First-principles data

* Pb₄GeSn₃ [Amm2, no. 38]: DFT (LDA) unit cell volume 567.7 Å³, number of formula units Z 2, volume per atom 35.48 Å³
* Na2TeO3 [P21]: DFT-r2SCAN unit cell volume 176.4 Å³, number of formula units Z 2
* Au₃PtLa₂Ge₄ [P4̄m2, no. 115]: DFT-r2SCAN unit cell volume 207.0 Å³, number of formula units Z 1
* Pd₅CoLa₃Sr₃As₆ [P31m, no. 157]: DFT-r2SCAN unit cell volume 412.4 Å³, number of formula units Z 1